Simulation summary

- InScTe3 (space group No. 160): r2SCAN+rVV10 volume per atom 33.1 Å^3/atom
- CrF6Hf (space group No. 139), FM state: r²SCAN ΔHf -3.58 eV per atom
- LiVO2Cl2 (space group P21): HSE calculated VBM–CBM gap 2.61 eV
- Br6ReTl2 (space group No. 2): r2SCAN+rVV10 E_hull 26 meV per atom, E_coh 3.10 eV per atom, density ρ 6.56 g/cm^3, E_form (SOC) -0.648 eV per atom
- Nb4Ru5V (space group No. 123): r²SCAN mean Bader atomic volume of niobium 13.4 Å3, mean Bader atomic volume of vanadium 9.1 Å3, mean Bader atomic volume of ruthenium 18.1 Å3
- Cu2O3Ru (space group No. 52): r²SCAN density ρ 7.10 g/cm^3, E_compound − E_competing phases 129 meV per atom, E_coh 4.49 eV per atom, DOS at the Fermi level 0.18 per eV per atom
- InCrSbF6 (space group P1): r2SCAN+U+rVV10 indium electric field gradient (Vzz) -7.58 ×10²¹ V/m², In quadrupolar asymmetry parameter ηQ 0.25, magnitude of the In quadrupole coupling constant 142 MHz, highest NQR transition frequency for In 23.5 MHz, chromium electric field gradient (Vzz) 1.16 ×10²¹ V/m², Cr quadrupolar asymmetry parameter ηQ 0.73
- IrRhV2 (space group No. 38): r²SCAN logarithmic volume derivative of the magnetic moment 19.4, bulk modulus 250 GPa
- Ca4Ru2O9 (space group P21/c): r²SCAN splitting between the top valence band and the next same-spin band 0.00 eV
- MnNbO6V (space group No. 29): r2SCAN+U shifted to the HSE06 gap refractive index in the long-wavelength limit 2.50, electronic contribution to the dielectric constant 6.23, index of refraction n for 589 nm light 2.81, optical birefringence (λ → ∞) 0.190, double refraction for 589 nm light 0.248, direct absorption onset at α = 1 μm⁻¹ 2.30 eV
- FeNi15Ge4 (space group P4/mmm): r²SCAN μ0M 0.35 T, P(EF) -54 %
- F6NaNb (space group No. 148): r²SCAN E_hull 0.0 meV per atom, E_coh 4.96 eV per atom, density ρ 2.75 g/cm^3
- Pd3Sn(100) (Pm-3m)/As2Te3(100) (C2/m): r2SCAN+rVV10 shortest nearest-neighbour distance across the interface 2.40 Å, dipole potential step across the interface 0.20 eV
- B2Ba2CuO6 (space group No. 12), (31-1) surface, terminated by O over B, from the bulk band edges: HSE surface ionization potential (IP) 6.17 eV
- K4O4Zr (space group No. 2): r²SCAN number of 3p electrons per potassium atom in filled states 6.0, normalized first moment of the occupied K 3p projected density of states about the VBM -12.18 eV, number of 4d electrons per zirconium atom in filled states 2.1, normalized first moment of the occupied Zr 4d projected density of states about the VBM -1.43 eV, number of 2p electrons per oxygen atom in filled states 5.1, normalized first moment of the occupied O 2p projected density of states about the VBM -0.75 eV
- CaMgSe2 (space group No. 166): r2SCAN+rVV10 density ρ 4.02 g/cm^3, E_compound − E_competing phases 20 meV per atom, E_coh 4.24 eV per atom
- C8O4Te2 (space group No. 58), +3% (001) biaxial strain, out-of-plane dimension fixed: DSH calculated VBM–CBM gap 2.97 eV
- K2NpGeS4 (space group P2/m): r2SCAN+rVV10 shifted to the HSE06 gap calculated absorption threshold measured from the band-gap energy 0.07 eV, direct absorption onset at α = 10 μm⁻¹ 3.55 eV, direct absorption coefficient at 589 nm 4.1 per μm, ideal PCE at 0.5 μm absorber thickness (direct transitions only) 26.0 %
- CuPdPt (space group No. 107): r²SCAN unscreened Drude plasma energy 6.33 eV, lowest principal unscreened plasma frequency 5.41 eV, −Re(ε)/Im(ε) at a wavelength of 633 nm 0.77, total solar absorptance of an opaque surface 27 %, T_vis of a 10 nm film 24 %, spectral extent of optical hyperbolicity 0.00 eV
- Cu2CdSiS4 (space group Pmn21): BLYP ΔHf -0.54 eV per atom
- O3S (space group No. 14): rVV10 lowest zone-center optical phonon frequency (negative if imaginary) 47.25 1/cm
- Ge0.9375Si0.0625/Sn0.125Si0.875 heterojunction, (001) orientation, at the in-plane lattice constant of Ge: HSE06 + SOC conduction band discontinuity ΔEc (positive if higher in Sn0.125Si0.875) -0.488 eV, calculated energy gap of Ge0.9375Si0.0625 0.760 eV
- GeInO (space group No. 132): r²SCAN density ρ 5.53 g/cm^3, E_compound − E_competing phases 22 meV per atom, E_coh 4.05 eV per atom
- AgBe2Cl6Cs (space group No. 15): r2SCAN+rVV10 E_hull 87 meV per atom, E_coh 3.55 eV per atom, density ρ 2.86 g/cm^3
- Zn2GaPN4 (space group I-4): r²SCAN dω_max/dP 4.8 cm-1/GPa, mode Grüneisen parameter γ of the highest optical phonon 1.09, lowest mode gamma of vibrations at 50 cm-1 or higher 0.54, B 200 GPa
- ullmannite (NiSSb): r²SCAN NN Ni–S separation 2.38 Å, NN Sb–S separation 2.53 Å
- Al2Co3Cu2 (space group No. 160): r²SCAN lattice parameter a 2.618 Å, length of lattice vector c 43.17 Å
- GeS (space group No. 11), holes: HSE06 + SOC (PF/τ)_max (300 K, abs(S) ≥ 100 μV/K) 4.5 ×10¹⁰ W/(m K² s), (PF/τ)_max (600 K, abs(S) ≥ 100 μV/K) 15 ×10¹⁰ W/(m K² s)
- LaO4Y (space group No. 1), (010)-plane biaxial strain: +3%: GGA-PBEsol lowest zone-center optical phonon frequency (negative if imaginary) 110.1 1/cm, direction-averaged optical dielectric constant 4.314, direction-averaged n(0) 2.077
- Bi2O5Ti (space group No. 63): HSE calculated VBM–CBM gap 2.73 eV
- amorphous Nd0.8Ti0.2O1.6 on Si: r2SCAN with hybrid band edges (remark: a learned potential made the glass; this method failed its lab check; 4f levels left out) conduction band offset (CBO, Nd0.8Ti0.2O1.6 minus Si) 1.681 eV, valence band offset (VBO, barrier for holes from Si into Nd0.8Ti0.2O1.6) 2.363 eV
- GaInO3 (space group No. 36), +1.5% [100] uniaxial strain, lateral dimensions fixed: MACE-MPA-0+D3(BJ) (machine-learned potential) lowest zone-center optical phonon frequency (negative if imaginary) 69.89 1/cm